First-principles data

[r2SCAN] FeMnPt5Zr (I4mm, #107): formation energy per atom = -0.79 eV per atom
[r2SCAN] Al7Cu4Ru (R-3m, #166): formation energy per atom = -0.33 eV per atom
[PBEsol] Cl2CuFV (P2/m, #10) (remark: not the ground state): formation energy per atom = -1.05 eV per atom
[r2SCAN] InNb6Sn (Pm-3, #200): formation energy per atom = -0.13 eV per atom
[r²SCAN+U] AlCrLi2O4 (R-3m, #166): formation energy per atom = -2.72 eV per atom
[r²SCAN+U] BrF2Mn (P4/mmm, #123): formation energy per atom = -2.06 eV per atom
[r²SCAN+U] B2MnO4 (C2/c, #15): formation energy per atom = -2.50 eV per atom
[r²SCAN+U] Cl8Fe2Ni (C2/m, #12): formation energy per atom = -1.00 eV per atom
[r2SCAN] Au3In2Lu2Rh (P-4m2, #115): formation energy per atom = -0.71 eV per atom
[PET-MAD-S 1.6 (machine-learned potential)] BGa3P4 (P-43m, #215): formation energy per atom = -0.38 eV per atom
[PBE] CMgN2 (P42/mmc, #131): formation energy per atom = -0.52 eV per atom [experiment: CMgN2 (R-3m): formation enthalpy -60.3 kcal/mol (298 K)]
[r2SCAN] CoSbV6 (Pm-3, #200): formation energy per atom = -0.10 eV per atom
[r2SCAN] I3La2N (C2/c, #15): formation energy per atom = -1.81 eV per atom
[r2SCAN] Al3Mn2Th (P6/mmm, #191): formation energy per atom = -0.41 eV per atom
[r2SCAN] O4TcZn2 (C2221, #20): formation energy per atom = -1.63 eV per atom
[r²SCAN+rVV10] CrSb2S4Br (C2/m): formation energy per atom = -0.61 eV per atom